At the r2SCAN meta-GGA level, MoNi2Rh in Pmm2, #25 shows a convex hull distance ΔE_hull of 32 meV atom⁻¹, an E_coh per atom of 5.20 eV per atom, a N(EF) of 0.69 per eV per atom, a bare linear specific-heat coefficient γb of 6.52 mJ/(mol K²) and a theoretical density of 10.5 g/cm³.

According to r2SCAN meta-GGA, La2Pd4AlSi3 in P-4m2, #115 has a convex hull distance ΔE_hull of 22 meV atom⁻¹, an E_coh per atom of 5.13 eV per atom, a N(EF) of 0.55 per eV per atom, a bare linear specific-heat coefficient γb of 13.0 mJ/(mol K²) and a theoretical density of 7.27 g/cm³.

At the r²SCAN+U level, CaYMn2O6 in Pmn21, #31 shows a convex hull distance ΔE_hull of 0.0 meV atom⁻¹, a N(EF) of 0.15 per eV per atom, a bare linear specific-heat coefficient γb of 3.4 mJ/(mol K²) and a theoretical density of 5.15 g/cm³.

According to r²SCAN, harmonic, at constant volume, Sc3ZnO in Pm-3m has a Cv (r2SCAN, harmonic, T = 298 K) of 109.0 J/(mol K).

According to r2SCAN meta-GGA, tetragonal LaOF in P4/nmm has a vibrational entropy at 50 K of 4.8 J/(mol K), a vibrational entropy at 100 K of 20.1 J/(mol K), a vibrational entropy at 200 K of 51.6 J/(mol K), a vibrational entropy at 298 K of 75.9 J/(mol K), a vibrational entropy at 600 K of 124.5 J/(mol K) and a vibrational entropy at 1000 K of 161.7 J/(mol K).

At the r2SCAN meta-GGA level, SrCu3Al5 in Cmcm, #63 shows a convex hull distance ΔE_hull of 50 meV atom⁻¹, an E_coh per atom of 3.78 eV per atom, a N(EF) of 0.30 per eV per atom, a bare linear specific-heat coefficient γb of 6.48 mJ/(mol K²) and a theoretical density of 4.32 g/cm³.

At the PBEsol+DMFT level, LuNi2P2 in P-3m1, #164 shows an electronic specific heat coefficient Cel/T of 11.150 mJ/(mol K²).

At the r2SCAN meta-GGA level, CsPbSn in P4/nmm, #129 shows a convex hull distance ΔE_hull of 26 meV atom⁻¹, an E_coh per atom of 2.56 eV per atom, a N(EF) of 0.21 per eV per atom, a bare linear specific-heat coefficient γb of 1.50 mJ/(mol K²), a theoretical density of 6.00 g/cm³ and a formation energy with SOC of -0.302 eV per atom.